First-principles data

According to LDA, C1 Cr1 N1 W1 (I-4m2) (remark: another spin order may be lower) has a magnetic moment of 1.6 μB per formula unit.
At the r2SCAN level, WCu3 (P-1) shows a total spin moment per formula unit of 0.00 μB.
According to PBE+U, NiS2O5 (C2/c) has a total magnetic moment of 0.00 μB/formula unit.
According to r2SCAN, boron nitride (P6_3/mmc) has a total magnetic moment of 0.00 μB per formula unit.
At the HSE06 level, Fe1 Ga1 Mn1 Pt1 (F-43m) (remark: another spin order may be lower) shows a M_tot of 7.05 μB per formula unit.
According to v2-sregTM, iron hemiboride (I4/mcm) has a net moment of 3.86 μB/formula unit.
According to rev-vdW-DF2, Hf3VS2Se6 (P3m1) (remark: another spin order may be lower) has a total magnetic moment of 1.1 μB per formula unit.
At the r2SCAN level, Au6 Ba2 Cu32 La18 Rb1 (R-3m) shows a magnetic moment of 0.00 μB per formula unit.
According to HSE06, F1 Mo1 O4 Sc1 (P4/nmm) has a magnetic moment of 0.00 μB/formula unit.
At the r2SCAN level, rock salt indium(III) phosphide (Fm-3m) shows a magnetic moment of 0.00 μB/formula unit.
At the r2SCAN level, Ag2 Be1 S4 Sn1 (I-42m) shows a magnetic moment of 0.00 μB per formula unit.
According to HISS, C1 Cr2 N2 Nb2 (Imm2) (remark: another spin order may be lower) has a magnetic moment per formula unit of 4.19 μB.
At the r²SCAN+rVV10 level, C1 N3 P1 (P2_1) shows a net moment of 0.00 μB/formula unit.
According to r²SCAN+rVV10, Ca10Sb2Te7 (I-4m2) has a M_tot of 0.00 μB per formula unit.
According to r2SCAN, C3 Nb1 Sc2 (Immm) has a total magnetic moment per formula unit of 0.00 μB.
At the r²SCAN+rVV10 level, Bi2O2S (Pnnm) shows a total spin moment per formula unit of 0.00 μB.
According to HSE06, LaCo2Al2B (P4/mmm) has a net magnetic moment of 1.56 μB per formula unit.
According to r2SCAN, Al2 Co3 Ga1 In1 (C2/m) (remark: another spin order may be lower) has a magnetic moment of 1.20 μB per formula unit.
At the r²SCAN+U+rVV10 level, Cl4 In2 Mn1 (Pbam) shows a magnetic moment per formula unit of 0.00 μB.
According to r2SCAN, lithium hydrogen phosphate (Pnma) has a magnetic moment of 0.00 μB/formula unit.
According to r²SCAN+rVV10, Cu2ICl (I-42d) has a magnetic moment of 0.00 μB per formula unit.
According to r²SCAN+rVV10, C8H12N6NiO2S2 (P2_1/c) has a net moment of 0.00 μB/formula unit.
At the PBEsol level, zeta-Ta4C3 (R-3m) shows a total magnetic moment of 0.00 μB/formula unit.
At the r2SCAN level, beryllium diphosphate (Pmn2_1) shows a magnetic moment of 0.00 μB per formula unit.